## tetragonal BaSr2Cu2 (space group No. 127)
DFT (r2SCAN) results
elastic stiffness C11: 35.9 GPa
elastic stiffness C12: 14.8 GPa
elastic stiffness C13: 13.9 GPa
elastic stiffness C33: 35.6 GPa
elastic stiffness C44: 13.8 GPa
elastic stiffness C66: 11.7 GPa

## Y3Fe2Si3 (space group Cmcm)
DFT (r2SCAN) results
elastic stiffness C11: 183 GPa
elastic stiffness C12: 76.4 GPa
elastic stiffness C13: 47.1 GPa
elastic stiffness C22: 152 GPa
elastic stiffness C23: 31.6 GPa
elastic stiffness C33: 196 GPa